Calculated properties

VO₂(M) (bands: r2scan, kelvin: 600) was studied in r2SCAN+DMFT on the frontier bands at 600 K, paramagnetic, where its band gap in the paramagnetic state (frontier-band DMFT) equals 0.0 eV. In experiments on VO2 (monoclinic, P21/c), the band gap is 0.7 eV (low-temperature semiconducting phase).